DFT results

According to r²SCAN, Ti₅VFe₄ (P4/mmm, tetragonal) has a magnetic moment of 0.00 μB per formula unit.
At the r²SCAN level, Cu2Hg2Zn (I4/mmm) shows a total spin moment of 0.00 μB per formula unit.
According to r²SCAN, nickel(II) chromite (NiCr₂O₄) (I4₁md, tetragonal) (remark: the magnetic order is undecided) has a magnetic moment of 0.00 μB/formula unit.
At the LDA level, Ti₂Fe₂RhPdAl₂ (P-4m2, tetragonal) shows a total magnetic moment of 0.00 μB per formula unit.
According to r2SCAN+rVV10, Cu2MgSiSe2S2 (Pmn21) has a total spin moment per formula unit of 0.00 μB.
According to PW91, manganese monoselenide (MnSe) (P6₃/mmc, hexagonal) (remark: not the ground state) has a total spin moment of 4.09 μB/formula unit.
According to r²SCAN, PbZn(BO₃)I (P3, trigonal) has a magnetic moment per formula unit of 0.00 μB.
At the r²SCAN level, Fe6Ni16Si7 (Fm-3m) shows a magnetic moment of 22.50 μB per formula unit.
At the r2SCAN+D4 level, SbAsTeSe₂ (R3m, rhombohedral) shows a total magnetic moment of 0.00 μB per formula unit.
At the r²SCAN level, Eu₃BiV₄O₁₆ (C222, orthorhombic) shows a magnetic moment of 18.0 μB per formula unit.
According to HSE06+D3, Y₂CBr₂ (P-3m1, trigonal) has a magnetic moment of 0.00 μB per formula unit.
According to r²SCAN, magnesium tellurite (MgTeO₃) (R-3, rhombohedral) has a net moment of 0.00 μB per formula unit.
At the r²SCAN level, LiBi9Si6O26 (P3) shows a total spin moment per formula unit of 0.00 μB.
At the r²SCAN level, VCoB₈ (Fdd2, orthorhombic) shows a total spin moment of 0.55 μB per formula unit.
At the r2SCAN+rVV10 level, CoAsS3 (Pnma) shows a net magnetic moment of 0.00 μB/formula unit.
According to vdW-DF2, La6FeBi2 (P-62m) (remark: other calculations of this phase find no net moment) has a net moment of 0.76 μB/formula unit.
At the r²SCAN level, dicalcium diarsenate (Ca₂As₂O₇) (P-1, triclinic) shows a net moment of 0.00 μB/formula unit.
At the r²SCAN level, Li₃AgGa (P2₁/m, monoclinic) shows a total magnetic moment of 0.00 μB per formula unit.
At the vdW-DF3-opt2 level, FeSi-type chromium monosilicide shows a net moment per formula unit of 0.00 μB.
At the PBE level, Ti₃Pt₄ (R-3, rhombohedral) shows a total spin moment of 0.00 μB per formula unit.
At the r2SCANh level, Zn₇PbSi₈Sb₄As₁₂ (P1, triclinic) shows a magnetic moment per formula unit of 0.00 μB.
At the r²SCAN level, CoNi₄ (I4/m, tetragonal) shows a total magnetic moment of 4.76 μB/formula unit.
At the PBE+U level, Cr₂Mn₂Sb₂O₉ (P-3c1, trigonal) (remark: another spin order may be lower) shows a total spin moment per formula unit of 15.18 μB.
According to r2SCAN+rVV10, 2H-niobium(IV) telluride has a magnetic moment of 0.00 μB/formula unit.
At the r²SCAN level, Ga₄Ru₃O₁₂ (P2₁/c, monoclinic) shows a net moment of 0.00 μB per formula unit.
At the r²SCAN level, Hg2Nb2O7 (C2/c) shows a net moment of 0.00 μB per formula unit.
According to r2SCAN+D3(BJ), K2IrO4 (C2/m) (remark: other calculations of this phase find no net moment) has a net magnetic moment per formula unit of 1.00 μB.
According to r2SCAN+D4, C₁₆H₂₀B₂N₂ (P-1, triclinic) has a total spin moment of 0.00 μB/formula unit.
At the r2SCAN+U level, KCoCl4 (F222) shows a magnetic moment of 0.00 μB/formula unit.
At the MGGAC level, Ba2CeRuO6 (Fm-3m) (remark: other calculations of this phase find no net moment) shows a magnetic moment of 2.00 μB per formula unit.
According to r²SCAN, Fe₆Co₅Ni (Immm, orthorhombic) (remark: another spin order may be lower) has a magnetic moment of 28.04 μB/formula unit.
According to r2SCAN+rVV10, MnIrP (P4/nmm, tetragonal) has a total magnetic moment of 0.00 μB/formula unit.